formula	space group	system	theory	remark	result	observed
monoclinic Al<sub>3</sub>B<sub>4</sub>O<sub>12</sub>Pu	C2	-	DFT-r2SCAN	-	V/N 9.2 Å³/atom	-
rhombohedral Fe<sub>9</sub>HfNb<sub>2</sub>	R-3m	-	DFT-r2SCAN	-	calculated bandgap 0.00 eV	-
tetragonal Mg<sub>4</sub>RbSb<sub>3</sub>	P4/mmm	under 4 GPa pressure	DFT-HSE06	-	lowest q = 0 optical phonon frequency ν<sub>opt</sub> (minus sign if imaginary) 65.03 cm⁻¹	-
1L SnS<sub>2</sub> in contact with Cu(110)	-	-	r2SCAN+rVV10 with HSE06 band edges	the sheet didn't stay whole; this method failed a lab check: a barrier's change between two contacts, against spectra	n-SBH 0.538 eV; p-SBH 1.93 eV	-
γ-TiAl	P4/mmm	+2.25% uniaxial strain along [110]	DFT-PBEsol	-	electronic DOS in a window of about ±0.2 eV centered on the Fermi energy 0.932 states/eV per atom; Fermi velocity averaged over the Fermi surface 3.590 10⁵ m/s; total energy per atom referenced to zero strain 2.933 meV atom⁻¹; applied uniaxial stress (σ > 0 for tension) 2.844 GPa	-
Co7Ge	Pmm2	(001) surface	DFT-r2SCAN	-	surface energy per unit area 1.86 J m⁻²	-
h-BN	P6<sub>3</sub>/mmc	-	GFN1-xTB (tight binding)	-	electron band mass 0.71 m₀	-
tetragonal GaNi<sub>12</sub>Sb<sub>3</sub>	P4/mmm	-	DFT-r2SCAN	-	V/N 12.2 Å³/atom	-
film of In(101) on Zr-ended ZrB<sub>2</sub>(0001) (aluminium diboride type)	-	-	r2SCAN+rVV10	-	ideal work of separation (W<sub>sep</sub>) 2.92 J m⁻²; work of adhesion (limited to the metal's work of cohesion) 1.03 J m⁻²; wetting angle 0 °; interface distance d<sub>int</sub> 2.51 Å	-
Sc<sub>3</sub>InN(100) with a LaS(100) overlayer	-	-	r2SCAN+rVV10	-	separation work 1.24 J m⁻²; shortest film–substrate distance 2.71 Å; contact potential difference Φ(film) − Φ(substrate) -1.28 eV	-
Er5Ir4Si10	P4/mbm	-	DFT-r2SCAN	-	DOS at E<sub>F</sub> 0.35 per eV per atom	-
monoclinic Ga<sub>2</sub>O<sub>9</sub>Tb<sub>4</sub>	P2<sub>1</sub>/c	(20-1)-oriented surface	DFT-r2SCAN	-	surface energy per unit area 1.29 J m⁻²	-
paraelectric Bi<sub>2</sub>Nb<sub>2</sub>O<sub>9</sub>Pb	-	-	DFT-r2SCAN	-	electron effective mass for density of states calculations 1.6 m₀; effective density of states at the conduction band edge at 300 K 5.3e+19 cm⁻³; energy offset of the second conduction band from the first 0.00 eV; effective mass of a hole (m*<sub>h</sub>) 0.88 m₀; density of states effective mass of holes 2.5 m₀; effective density of states for holes at T = 300 K 9.8e+19 cm⁻³	-
monoclinic Hg<sub>7</sub>S<sub>2</sub>Se<sub>2</sub>Te<sub>3</sub>	C2/m	-	MS1	-	calculated bandgap 0.00 eV	-
rhombohedral Cl<sub>3</sub>F<sub>3</sub>Mn<sub>2</sub>Na<sub>2</sub>	R32	-	r2SCAN+U	-	principal EFG component V<sub>zz</sub> at the Na site 0.68 ×10²¹ V/m²; asymmetry parameter of the electric field gradient at Na 0.00; size of the Na NMR quadrupolar coupling C<sub>Q</sub> 1.70 MHz; highest zero-field quadrupole resonance frequency of the Na nuclei 0.852 MHz; principal EFG component V<sub>zz</sub> at the Mn site -0.33 ×10²¹ V/m²; asymmetry parameter of the electric field gradient at Mn 0.00	-
trigonal C<sub>3</sub>N<sub>3</sub>NbTi<sub>5</sub>	P3m1	substitutional fluorine impurity at the nitrogen site (site 3 of 3), 1 out of 12	DFT-r2SCAN	-	electronic DOS in a window of about ±0.4 eV centered on the Fermi energy 0.332 states/eV per atom	-
tetragonal Hf<sub>7</sub>Te<sub>8</sub>	P4mm	-	r2SCAN+D4	-	compression modulus 42 GPa	-
Pnma SrTa2O6(100) on Pnma NdRhO3(001)	-	-	r2SCAN+rVV10	-	separation work 2.71 J m⁻²; shortest film–substrate distance 2.08 Å; dipole-induced potential shift at the interface 0.320 eV	-
rhombohedral CFO<sub>3</sub>Rb<sub>3</sub>	R-3c	-	DFT-r2SCAN	-	clamped-ion dielectric permittivity ε(∞) 2.27; phonon contribution to the static permittivity 4.58; refractive index 1.51; double refraction 0.080; R (below E<sub>g</sub>) 0.041; electronic polarizability α<sub>e</sub> 10.7 Å³ per formula unit	-
cubic Cd<sub>4</sub>SeTe<sub>3</sub>	P-43m	substitutional nitrogen impurity at the tellurium site, defect formation energy minimized over growth conditions	r2SCAN+rVV10 with HSE06 band edges	-	formation energy with the Fermi level at midgap 2.85 eV	-
orthorhombic Be<sub>4</sub>SeTe<sub>3</sub>	Amm2	under biaxial strain of +2% in the (010) plane	DFT-HSE06	-	lowest q = 0 optical phonon frequency ν<sub>opt</sub> (minus sign if imaginary) 33.51 cm⁻¹	-
monoclinic Ca<sub>3</sub>Ge<sub>2</sub>Si<sub>2</sub>	C2/m	-	DFT-r2SCAN	-	average net Bader charge per Ca atom 1.36 e; average net Bader charge per Ge atom -1.26 e; average net Bader charge per Si atom -0.78 e	-
titanite-type CaSi2O5	C2/c	(10-1) surface, ending in half a plane of SiO2 over O	DFT-r2SCAN	-	lowest empty surface level below the bottom of the conduction band 0.64 eV; half the trace of the surface stress tensor (tensile positive) 0.0 N/m	-
amorphous SiB<sub>0.925</sub>C<sub>0.575</sub> (2.239 g/cc)	-	-	r2SCAN+rVV10	a learned potential made the glass	modulus of elasticity 161.281 GPa; average bond length d<sub>avg</sub> 1.945 Å; formation energy 0.349 eV/atom; calculated pressure -6.141 GPa	-
rhombohedral Bi<sub>2</sub>SSe<sub>2</sub>	R-3m	carriers: holes, per-atom: 0.1	DFT-r2SCAN	-	r2SCAN superconducting transition temperature at a doping of 0.1 holes per atom 1.9 K; anisotropic T<sub>c</sub> at a doping of 0.1 holes per atom (r2SCAN) 2.1 K; EPC constant λ at a p-type doping level of 0.1 holes/atom (r2SCAN) 0.56; logarithmic average phonon frequency ω<sub>log</sub> at 0.1 holes per atom in r2SCAN 10.5 meV	-
zincblende BeO	-	for T = 300 K	DFT-r2SCAN	-	κ<sub>L</sub> 460 W m⁻¹ K⁻¹; isotope-pure lattice thermal conductivity (LTC) 470 W m⁻¹ K⁻¹; lattice contribution to the thermal conductivity with 100 nm grains 190 W m⁻¹ K⁻¹; thermal diffusivity of the lattice 150 mm²/s; isochoric heat capacity per unit volume 3.04 MJ/(m³ K); specific-heat-weighted anharmonic phonon linewidth in percent of frequency 0.16	BeO (alpha, P63mc): thermal conductivity 2.72 W/(cm K), or 272 W/(m K) (300 K)
tetragonal AlAu<sub>2</sub>Zr<sub>3</sub>	P4/mmm	-	DFT-r2SCAN	-	DOS at the Fermi level (SOC included) 0.77 per eV per atom	-
tetragonal CdHgS<sub>2</sub>	P-4m2	-	HSE06+SOC	-	900 K intrinsic carrier concentration 1.8e+16 cm⁻³	-
tetragonal O<sub>6</sub>ReSr<sub>2</sub>Zn	I4/m	-	DFT-HSE06	-	clamped-ion dielectric permittivity ε(∞) 4.68; refractive index 2.16; double refraction 0.040; R (below E<sub>g</sub>) 0.135; electronic polarizability α<sub>e</sub> 16.3 Å³ per formula unit	-
tetragonal O<sub>4</sub>SnTi	I4<sub>1</sub>md	substitutional chlorine impurity at the oxygen site, crystallographic site 8b, atomic coordinates (0, 0.2, 0.24)	r2SCAN with HSE06 band edges	further charges may be stable	(0/+1) charge transition level above the VBM 3.24 eV	-
InHf4S8	R-3m	-	r2SCAN+rVV10	-	V/N 25.4 Å³/atom	-
rhombohedral CoGaTi	R3m	-	DFT-r2SCAN	-	mean atoms-in-molecules (AIM) basin volume for Ti 10.4 Å³; mean atoms-in-molecules (AIM) basin volume for Co 15.5 Å³; mean atoms-in-molecules (AIM) basin volume for Ga 16.3 Å³	-